crystal, symmetry, theory, result
h-scandium(III) nitride, -, LDA, conventional cell volume (Z = 2) 51.34 Å³
AlNi4, "Imma, orthorhombic", r2SCAN, conventional cell volume 220.2 Å³; number of formula units Z 4
MoYN3, "Ama2, orthorhombic", PBEsol, conventional cell volume (20 atoms) 286.9 Å³; volume per atom 14.35 Å³
zinc blende Sn0.5Ge0.5, -, PBEsol+SOC, conventional cell volume (8 atoms) 230.4 Å³
normal spinel lithium zinc chloride, -, r2SCAN, conventional cell volume (56 atoms) 1098 Å³
AuV, "P4/mmm, tetragonal", WC, conventional cell volume 29.90 Å³; number of formula units Z 1
Pb2BaO3, "Imma, orthorhombic", r2SCAN, conventional cell volume 555.5 Å³; number of atoms in the cell 24
Al3Rh, "C2/c, monoclinic", HSE06, conventional cell volume (16 atoms) 233.8 Å³
Ga3Al3InP4Sb3, "Cm, monoclinic", HSE06, conventional cell volume 685.6 Å³; number of formula units Z 2
ZrSnCl8, P2, PBE+D3(BJ), conventional cell volume 275.3 Å³; number of atoms in the cell 10
Co3ZrSi2, "C2/m, monoclinic", r2SCAN, conventional cell volume 461.5 Å³; number of atoms in the cell 36
ordered TiSi0.5Ge0.5, "Pmma, orthorhombic", PBEsol, conventional cell volume 135.5 Å³; number of atoms in the cell 8